First-principles data

| Formula | Space group | Method | Result |
|---|---|---|---|
| NiRu2 | Immm | DFT-LDA | unit-cell volume 73.11 Å³; number of atoms in the cell 6; volume per atom 12.18 Å³ |
| PaHgTl$_2$Br$_6$ | No. 1 | r2SCAN+rVV10 | cell volume V (Z = 1) 360.3 Å³ |
| MgCu2-type Pt$_2$Ba | - | GGA-PBE | volume of the unit cell 519.6 Å³; number of formula units Z 8 |
| InGa$_2$AsBi$_2$ | No. 119 | r²SCAN | unit cell volume (Z = 2) 368.6 Å³ |
| ZnPd2Cu | Fm-3m | HSE | conventional cell volume 220.2 Å³; number of atoms in the cell 16 |
| Ti2MoB4 | Pmm2 | r²SCAN | volume of the unit cell (Z = 2) 133.1 Å³; volume per atom 9.510 Å³ |
| Sc$_4$As$_2$PSe | No. 123 | HSE | unit-cell volume 158.7 Å³; number of atoms in the cell 8; volume per atom 19.84 Å³ |
| Ti$_2$TaSiC$_4$ | No. 156 | GGA-PBEsol | unit cell volume (Z = 1) 100.0 Å³ |